With LAK, we obtain for beta-lead(IV) oxide a unit cell volume (6 atoms) of 87.54 Å³ and a volume per atom of 14.59 Å³.

Calculations on Li2BaI4 in I-42d with DFT-r2SCAN yield a unit cell volume of 1085 Å³, a number of formula units Z of 4 and a volume per atom of 38.75 Å³.

Calculations on YMoC2 in Pnma with DFT-PBEsol yield a unit-cell volume of 202.7 Å³ and a number of formula units Z of 4.

With DFT-r2SCAN, we obtain for Cs2Sb2O5 in P1 a conventional cell volume (Z = 1) of 205.1 Å³ and a volume per atom of 22.79 Å³.

Calculations on Ga2Te5 in I4/m with LAK yield a cell volume V of 500.2 Å³ and a number of atoms in the cell of 14.

With r2SCAN+U, we obtain for delafossite cuprous chromite a cell volume V (hexagonal axes) of 130.8 Å³, a number of formula units Z of 3 and a volume per atom of 10.90 Å³.

Calculations on In2Ga2P3As in R3m with DFT-PBEsol yield a unit cell volume (hexagonal axes) of 560.6 Å³ and a number of formula units Z of 3.

Calculations on K3Lu3SeS5 in P31m with DFT-r2SCAN yield a conventional cell volume (12 atoms) of 306.6 Å³.

With DFT-PBEsol, we obtain for ErZrBi in P4/nmm a volume of the conventional unit cell (6 atoms) of 158.4 Å³.

Calculations on C14H13AgBF4N5 in P-1 with r2SCAN+rVV10 yield a volume of the conventional unit cell of 765.3 Å³ and a number of formula units Z of 2.

Calculations on Ca(HF2)2 in Fddd with DFT-r2SCAN yield a unit cell volume (Z = 8) of 589.1 Å³.

Calculations on BaLa5In2 in P4/mmm with DFT-r2SCAN yield a unit cell volume (Z = 2) of 549.6 Å³.

Calculations on MgCdHg2Te4 in Pm with DFT-r2SCAN yield a conventional cell volume of 280.3 Å³ and a number of formula units Z of 1.

With DFT-HSE06, we obtain for Nb3NiMo4 in P4/mmm a cell volume of 124.9 Å³ and a number of formula units Z of 1.

With PBE+D3(BJ), we obtain for TaSSe in P-6m2 a volume of the unit cell of 120.8 Å³ and a number of atoms in the cell of 6.

With DFT-PBEsol, we obtain for Hf2ZrAuN in P4/mmm a unit cell volume (Z = 1) of 83.88 Å³.

Calculations on CaAl2 in I41/amd with DFT-PBEsol yield a volume of the unit cell (12 atoms) of 250.7 Å³.

With AM05, we obtain for Ta3Pd2 in I4/mmm a conventional cell volume (10 atoms) of 163.2 Å³.

With PET-OMat-S (machine-learned potential), we obtain for bct tin in I4/mmm a unit cell volume (2 atoms) of 55.55 Å³ and a volume per atom of 27.77 Å³.

Calculations on Sr3Mg3CuTl2 in P-62m with DFT-r2SCAN yield a cell volume V of 263.4 Å³ and a number of atoms in the cell of 9.

Calculations on NpCuSbO in P4/nmm with DFT-PBEsol yield a volume of the conventional unit cell of 136.4 Å³, a number of formula units Z of 2 and a volume per atom of 17.05 Å³.

Calculations on Zr2NbVW2 in C2/m with BEEF-vdW yield a unit-cell volume of 222.9 Å³ and a number of atoms in the cell of 12.

With DFT-r2SCAN, we obtain for ScMoReOs in F-43m a cell volume V of 249.8 Å³ and a number of atoms in the cell of 16.

Calculations on Ir4Ga3Si in Im-3m with DFT-r2SCAN yield a cell volume V (16 atoms) of 219.2 Å³ and a volume per atom of 13.70 Å³.